Computed values

Compound; System; Theory; Remark; Result; expt.
α-Pt2Si(101) deposited on scheelite-type HfGeO4(001); -; r2SCAN+rVV10 with HSE06 band edges; this method failed a lab check: a barrier's change between two metals on one substrate; "Schottky barrier to the conduction band 2.00 eV; Schottky barrier to the valence band 4.25 eV"; -
O in place of C at the interface of Mo(110) on 4H-SiC(0001); 1.22×10¹⁴ per cm²; r²SCAN; "the cell has a built-in field; an idealized interface; this method failed its lab check on Si and Ge"; "electron Schottky barrier height 1.53 eV; hole Schottky barrier height 1.07 eV"; -
Lu3Si5/SiGe(110) metal-semiconductor junction; -; r2SCAN with HSE06 band edges; -; "Schottky barrier to the conduction band 0.803 eV; Schottky barrier to the valence band 0.231 eV"; -
fluorite-type NiSi2(110) deposited on γ-Sr2GeSe4(100); -; r2SCAN+rVV10 with HSE06 band edges; this method failed a lab check: a barrier's change between two metals on one substrate; "Schottky barrier to the conduction band 0.849 eV; Schottky barrier to the valence band 1.78 eV"; -
cubic HoTe(100) deposited on orthorhombic GeS(100); -; r2SCAN+rVV10 with HSE06 band edges; "this method failed a lab check: a barrier's change between two metals on one substrate; 4f levels left out"; "Schottky barrier to the conduction band 0.27 eV; Schottky barrier to the valence band 1.41 eV"; -
IrSn on AlGaSb2(001); -; r2SCAN with HSE06 band edges; this method failed its lab check; "Schottky barrier to the conduction band 0.42 eV; Schottky barrier to the valence band 0.43 eV"; -
Zr/GaP(001) metal-semiconductor junction; -; r2SCAN with HSE06 band edges; "this method failed a lab check: a barrier's change between two contacts on one III–V crystal; this method failed a lab check: a barrier's change between two nitrides or other such compounds on Si or Ge"; "Schottky barrier to the conduction band 0.866 eV; Schottky barrier to the valence band 1.37 eV"; -
R3m NiS(11-20) on Fm-3m MgO(100); -; r2SCAN+rVV10 with HSE06 band edges; this method failed a lab check: a barrier's change between two metals on one substrate; "Schottky barrier to the conduction band 5.15 eV; Schottky barrier to the valence band 1.54 eV"; -
interface between Ag(111) and Al2O3(11−20) (corundum structure); -; r2SCAN+rVV10 with HSE06 band edges; -; Schottky barrier to the conduction band 3.02 eV; Ag on Al2O3: Schottky barrier for electrons 2.71 eV (film, 77 K, 2.5 nm thermally grown AlOx tunnel barrier, Fowler-Nordheim tunnelling onset)
P63/mmc Mo2GaC(0001) on Pnma Cs2S(100); -; r2SCAN+rVV10 with HSE06 band edges; this method failed a lab check: a barrier's change between two metals on one substrate; "Schottky barrier to the conduction band 2.71 eV; Schottky barrier to the valence band 0.506 eV"; -
hexagonal Cr2AlC(0001) deposited on tetragonal SnO2(101); -; r2SCAN+rVV10 with HSE06 band edges; this method failed a lab check: a barrier's change between two metals on one substrate; "Schottky barrier to the conduction band -0.20 eV; Schottky barrier to the valence band 3.05 eV"; -
amorphous Pr0.9Ti0.1O0.94N0.4/4H-SiC stack; -; r2SCAN with hybrid band edges; "a learned potential made the glass; this method failed a lab check: barrier for electrons; 4f levels left out"; ΔEc (Pr0.9Ti0.1O0.94N0.4 relative to 4H-SiC) -0.377 eV; -
orthorhombic SrRuO3(010) deposited on cubic ZnS(100); -; r2SCAN+rVV10 with HSE06 band edges; this method failed a lab check: a barrier's change between two metals on one substrate; "Schottky barrier to the conduction band 1.03 eV; Schottky barrier to the valence band 2.38 eV"; -
ErGa2/3C-SiC(110) metal-semiconductor junction; -; r2SCAN with HSE06 band edges; "this method failed its lab check; 4f levels left out"; "Schottky barrier to the conduction band 0.74 eV; Schottky barrier to the valence band 1.48 eV"; -
amorphous Si0.7Al0.3N1.23/GaN stack; -; r2SCAN with hybrid band edges; "a learned potential made the glass; this method failed a lab check: barrier for electrons"; ΔEc (Si0.7Al0.3N1.23 relative to GaN) 1.546 eV; -
HfSi/Si(111) metal-semiconductor junction, with Sr segregated at the interface; -; r2SCAN with HSE06 band edges; this method failed its lab check; "Schottky barrier to the conduction band 0.17 eV; Schottky barrier to the valence band 0.95 eV"; -